KHfSeS (P21/m); r2SCAN+rVV10; net magnetic moment μ 0.00 μB/atom
MgCuAs (P63mc); r²SCAN; calculated density 5.51 g/cc